Calculated properties

[r2SCAN] Mn3CoNi2 [Pmmm] (remark: not the ground state): net spin moment = 2.24 Bohr magnetons per atom
[r2SCAN] Sc9Hf2Zr [P4/mmm]: net spin moment = 0.00 Bohr magnetons per atom